Computed values

SevenNet-0 (machine-learned potential) gives SrLaAgSe₃ in Cmcm, No. 63 a lowest zone-center optical phonon frequency (negative if imaginary) of 27.52 cm⁻¹.

r2SCAN meta-GGA predicts that the complex formed by N incorporated on the O sublattice and Mg incorporated on the Sc sublattice in cubic Sc₂O₃ in Ia3̄, No. 206 has an ε(3+/2+) − E_v of 0.36 eV, an ε(2+/1+) − E_v of 1.40 eV, an ε(1+/0) − E_v of 1.41 eV, an ε(0/1-) − E_v of 1.37 eV and an ε(1-/2-) − E_v of 2.07 eV.

r2SCAN+rVV10 gives ErMoO₄Cl in C2/m, No. 12 a V/N of 16.6 Å^3/atom.

r2SCAN+rVV10 gives rock-salt LuBi in Fm-3m an ε′(633 nm) of 11 and a dielectric loss factor ε″ at 633 nm wavelength of 15.